Calculated properties

According to r2SCAN+rVV10, BeCsP (C2/m, monoclinic) has an electron effective mass m* of 0.76 m_0.

At the r2SCAN level, BeCdS2 (P-4m2, tetragonal) (at a temperature of 600 K) shows a phonon thermal conductivity in the a direction inside one 100 nm grain of 4.6 W/m-K, a b-axis lattice thermal conductivity of a single 100 nm grain of 4.6 W/m-K and a κL along c in a single 100 nm grain of 2.3 W/m-K.

At the r2SCAN level, the (001) surface of Sr2Rh4PtB4 (Fmmm) (ending in half a plane of Rh over Sr) shows a work function of 3.16 eV.

At the LAK level, RhMoNbTa (F-43m, cubic) shows a density of electronic states g(E) within roughly 0.4 eV on either side of the Fermi level of 0.826 states/eV per atom.

According to r2SCAN+U+rVV10, Cu3PdO4 (Cmmm) (remark: the magnetic order is undecided) has a maximum magnetic moment on an individual atom of 0.67 μ_B, a Js of 0.00 T and an energy advantage of parallel spin alignment over the best alternative arrangement of -23 meV per magnetic atom.

As measured, Cr5Si3 (I4/mcm) has a = 9.17, c = 4.636 Å (tetragonal, X-ray diffraction). At the LAK level, Cr5Si3 (I4/mcm) shows a cell length a of 9.346 Å and a c lattice constant of 4.719 Å.

According to r2SCAN with HSE06 band edges, a P_{i} center in CuAu-ordered GaAs0.5P0.5 (defect formation energy minimized over growth conditions) has a formation energy at the VBM for charge state +3 of 3.53 eV, a formation energy at the VBM for charge state +2 of 3.22 eV, a formation energy at the VBM for charge state +1 of 2.87 eV, a formation energy at the VBM for charge state 0 of 3.42 eV and a formation energy at the VBM for charge state -1 of 4.42 eV.

At the r2SCAN level, AuIrMg2 (P4/mmm, tetragonal) shows an average volume of magnesium atoms by Bader partitioning of 5.1 Å3, an average volume of iridium atoms by Bader partitioning of 26.8 Å3 and an average volume of gold atoms by Bader partitioning of 26.5 Å3.

According to r2SCAN+rVV10, 1L-SnS2/1L-BiOI has an E_bind of 11.6 meV Å⁻², an interlayer distance d of 3.65 Å and an interface dipole energy of 0.0470 eV.

According to r2SCAN+rVV10, orthorhombic tungsten ditelluride (at a temperature of 300 K) has a median free path ℓ of the phonons that carry heat of 69 nm, a median group velocity of heat-carrying phonons of 2.0 km s⁻¹ and a median phonon scattering time for heat-carrying modes of 26 ps.

At the r2SCAN+rVV10 level, ordered Ta0.25Nb0.75Se2 (Pm, monoclinic) shows an effective hole mass for density of states calculations of 6.4 m_0, an effective density of states in the valence band at 300 K of 4.1e+20 per cm³ and a separation of the two highest valence bands in the VBM spin channel of 0.01 eV.

According to r2SCAN+rVV10, La3AgN (Cmcm) has an electronic density of states at the Fermi level N(EF) of 0.88 per eV per atom.

At the r2SCAN+rVV10 level, NpSm2K2Se6 (C2/m, monoclinic) (remark: 4f levels left out) shows a ΔE_hull of 28 meV/atom, a ρ of 5.16 g/cm^3 and a μ_net without 4f moments of 0.00 μB per formula unit.

At the r2SCAN level, SnGaAg4 (Imma, orthorhombic) shows an electron occupation of the 5s subshell per tin atom of 1.7, an occupied Sn 5s band centre relative to EF of -7.18 eV, an electron occupation of the 5p subshell per tin atom of 2.9 and an occupied Sn 5p band centre relative to EF of -3.36 eV.

According to r2SCAN, SnAlGa6 (P4/mmm, tetragonal) has an electric field gradient Vzz at Al of 0.36 ×10²¹ V/m², an Al quadrupolar asymmetry parameter ηQ of 0.00, an Al quadrupolar coupling constant CQ (absolute value) of 1.27 MHz, a highest Al NQR frequency of 0.381 MHz, an electric field gradient Vzz at Sn of 13.7 ×10²¹ V/m² and a Sn quadrupolar asymmetry parameter ηQ of 0.00.

At the r2SCAN+U level, Ni9CuO10 (P-1, triclinic) shows a ΔE_hull of 26 meV/atom and a ρ of 6.80 g/cm^3.